Simulation summary

With PET-MAD-S 1.6 (machine-learned potential), we obtain for trigonal Sn2PdAu [P-3m1, #164] a cell volume V of 85.58 Å³ and a number of formula units Z of 1.